Simulation summary

At the hybrid DFT (HSE06) level, ZrCu2Zn in Fm-3m shows a unit cell volume (16 atoms) of 238.9 Å³. According to DFT-PBE, SrMg in Cmmm has a unit cell volume (Z = 2) of 146.8 Å³. At the DFT-PBEsol level, Ag2Ga2SeSTe2 in C2 shows a unit cell volume of 412.6 Å³ and a number of formula units Z of 2. At the r²SCAN+rVV10 level, LiBaAgSe2 in P3m1 shows a unit cell volume of 129.0 Å³, a number of formula units Z of 1 and a volume per atom of 25.80 Å³. At the PET-OMAD-S+D3(BJ) (machine-learned potential) level, Sb2Se2Te in R3m shows a unit-cell volume (hexagonal axes, Z = 3) of 395.4 Å³. At the DFT-PBEsol level, GeS2 in I41/amd shows a conventional cell volume (12 atoms) of 247.6 Å³ and a volume per atom of 20.63 Å³. At the DFT-PBEsol level, Lu2O2Se in P-3m1 shows a unit cell volume (5 atoms) of 78.10 Å³ and a volume per atom of 15.62 Å³. At the HISS+SOC level, Ca2Pt2Li in Immm shows a cell volume (10 atoms) of 209.4 Å³. According to DFT (LDA), Au2CuZn in P4/mmm has a conventional cell volume of 57.58 Å³ and a number of formula units Z of 1. According to DFT-PBE, Ag2GeS3 in Cmc21 has a conventional cell volume (Z = 4) of 551.9 Å³ and a volume per atom of 23.00 Å³. At the DFT (r2SCAN) level, Sr3AlTi2O9 in P-3m1 shows a volume of the unit cell (15 atoms) of 174.0 Å³ and a volume per atom of 11.60 Å³. At the hybrid DFT (HSE06) level, Pr2Te4O11 in C2/c shows a unit cell volume (68 atoms) of 1085 Å³. According to r²SCAN+rVV10, CuZn2GaTe4 in I-42m has a unit-cell volume of 439.8 Å³ and a number of formula units Z of 2. According to DFT-PBEsol, La2Co3 in Cmce has a unit-cell volume (Z = 4) of 361.7 Å³ and a volume per atom of 18.09 Å³. At the MS2 level, NaBeP in P-6m2 shows a unit-cell volume (Z = 1) of 51.68 Å³. According to HSE06+D3, Mg(IO3)2 in P-3 has a volume of the conventional unit cell (Z = 1) of 119.7 Å³. At the DFT (r2SCAN) level, Sn in I41/a shows a cell volume of 501.4 Å³ and a number of atoms in the cell of 16. According to DFT (r2SCAN), KBiF6 in R-3 has a unit-cell volume (hexagonal axes) of 457.7 Å³ and a number of formula units Z of 3. According to DFT (r2SCAN), Ni6AlGe in P4/mmm has a volume of the unit cell of 87.84 Å³ and a number of atoms in the cell of 8. According to r²SCANh, InAl4P4Sb in R3m has a unit cell volume (hexagonal axes, 30 atoms) of 691.1 Å³. According to DFT (r2SCAN), fcc Cu has a cell volume V (4 atoms) of 46.23 Å³. According to DFT (r2SCAN), Cr3Ga in Fm-3m has a volume of the unit cell (16 atoms) of 217.0 Å³ and a volume per atom of 13.56 Å³. According to r²SCAN+rVV10, Zr2Ga2SiTe in Cmcm has a cell volume V (24 atoms) of 461.0 Å³ and a volume per atom of 19.21 Å³. According to DFT (r2SCAN), Y4HfZr3O14 in R-3m has a conventional cell volume (hexagonal axes, 66 atoms) of 863.8 Å³. At the DFT-PBE level, TiFe in Pm-3m shows a unit cell volume of 25.78 Å³, a number of atoms in the cell of 2 and a volume per atom of 12.89 Å³. According to DFT (r2SCAN), ThTeSe in Pnma has a unit cell volume (Z = 4) of 340.9 Å³. At the DFT (r2SCAN) level, W2C in Pbcn shows a unit-cell volume (12 atoms) of 149.3 Å³ and a volume per atom of 12.44 Å³. At the r²SCAN+U level, CrTi23O48 in Pmmm shows a unit cell volume of 749.5 Å³ and a number of formula units Z of 1. According to EAM (force field), Cu4Ag2Al9 in C2 has a volume of the conventional unit cell (Z = 2) of 466.4 Å³. According to optB88-vdW, Rb2SnClBr5 in I4mm has a cell volume V (Z = 2) of 593.8 Å³ and a volume per atom of 32.99 Å³. According to vdW-DF-cx, Pb2ZnTiO5 in I4mm has a volume of the unit cell (18 atoms) of 269.3 Å³. At the DFT (r2SCAN) level, Si4GeSn3 in Cm shows a volume of the conventional unit cell of 408.4 Å³ and a number of formula units Z of 2.